DFT results

formula	symmetry	functional	result
tetragonal Nb2MoAu	P4/mmm	r2SCAN	cell volume (4 atoms) 68.96 Å³
tetragonal ordered SrHf0.5Ti0.5O3	P4/mmm	PBE	cell volume 132.1 Å³; number of atoms in the cell 10; volume per atom 13.21 Å³
monoclinic Rb2UTe3	C2/m	r²SCAN+rVV10	cell volume (24 atoms) 966.2 Å³
cubic MnRhCoGe	F-43m	PET-OMat-S (machine-learned potential)	cell volume 208.4 Å³; number of atoms in the cell 16
monoclinic Ta2PdSe6	C2/m	rev-vdW-DF2	cell volume 399.3 Å³; number of atoms in the cell 18
rhombohedral Ti3Ta2Ga2C4	R-3m	r2SCAN	cell volume (hexagonal axes, Z = 3) 417.4 Å³
As2Se3	C2/m	PET-OMAD-S+D3(BJ) (machine-learned potential)	cell volume (20 atoms) 425.3 Å³
Na2HfS3	C2/m	HSE06	cell volume 501.6 Å³; number of formula units Z 4
trigonal Mo2Pt2Se5Te3	P3m1	rVV10	cell volume 287.1 Å³; number of formula units Z 1
hexagonal CsEuI3	P63/mmc	PBE+U	cell volume 530.7 Å³; number of atoms in the cell 10
tetragonal La2FeAlO6	P4/mmm	PET-OMat-S (machine-learned potential)	cell volume 113.2 Å³; number of atoms in the cell 10; volume per atom 11.32 Å³
B2 LiHg	-	LDA	cell volume (Z = 1) 33.24 Å³
RbZn4P3	R-3m	PBEsol+D3(BJ)	cell volume (hexagonal axes, 24 atoms) 463.3 Å³
monoclinic La2Cu2ZnSn	Pc	PBEsol	cell volume 263.6 Å³; number of formula units Z 2; volume per atom 21.97 Å³
monoclinic ordered NbWS0.5Se3.5	Pm	GFN1-xTB (tight binding)	cell volume 216.9 Å³; number of atoms in the cell 12
Sc2HfN3	I4/mmm	HSE06	cell volume 136.1 Å³; number of formula units Z 2